ZrNbO4F (space group P222_1)
functional: r²SCAN
remark: signs depend on the cell's orientation
electronic contribution to the Pockels coefficient r63: -0.29 pm/V
electronic contribution to the Pockels coefficient r52: -0.32 pm/V
electronic contribution to the Pockels coefficient r41: -0.25 pm/V

K2GaTiCl6 (space group P-1)
functional: r²SCAN+U+rVV10 shifted to the HSE06 gap
direct absorption onset at α = 1 μm⁻¹: 3.14 eV
calculated absorption edge offset above Eg: 0.40 eV
direct absorption onset at α = 10 μm⁻¹: 3.27 eV
linear absorption coefficient (direct transitions, 589 nm): 0.00 per μm
photovoltaic efficiency limit of a 0.5 μm film from direct optical transitions: 3.7 %

Sm(IO3)3 (space group P2_1/c), F on the O site, 4e Wyckoff site, (x, y, z) = (0.36, 0.66, 0.05)
functional: HSE06
remark: 4f levels left out
(+1/0) defect level above the top of the valence band: 2.44 eV
(+1/0) defect level below the bottom of the conduction band: 2.55 eV
(0/−1) defect level above the top of the valence band: 2.91 eV
(0/−1) defect level below the bottom of the conduction band: 2.08 eV

Y3Cu11 (space group Immm)
functional: r²SCAN
R(450 nm): 57 %
R(550 nm): 56 %
R(633 nm): 61 %
R(650 nm): 63 %

Ca3NiMnO6 (space group R-3c)
functional: r²SCAN+U
ab-plane effective electron mass: 4.1 m₀
electron mass parallel to the c-axis: 4.8 m₀

Rb2Pb(CO3)2 (space group R-3m)
functional: r²SCAN
E_hull: 16 meV atom⁻¹
cohesive energy (E_coh): 5.02 eV atom⁻¹
crystal density: 4.66 g/cm³
formation enthalpy with spin-orbit coupling: -1.665 eV atom⁻¹

FeZrTe (space group F-43m)
functional: r²SCAN + SOC
remark: The undoped crystal's own electrons and holes change the coefficient by 10 μV/K or more up to 10¹⁸ per cm³ at 900 K, and the second set's often at heavier doping and lower temperature too. Those values hang on the gap, and on giving electrons and holes the same relaxation time. r2SCAN usually makes a gap too narrow. HSE06 gives these bands a gap of 1.77 eV
900 K thermoelectric power (TEP) without doping: 163 uV/K

iron diarsenide (010) [Pnnm] on scandium vanadate (101) [I4_1/amd]
functional: r²SCAN+rVV10 with HSE06 band edges
VBO (FeAs2 − ScVO4): 3.02 eV
CBO (FeAs2 − ScVO4): 0.207 eV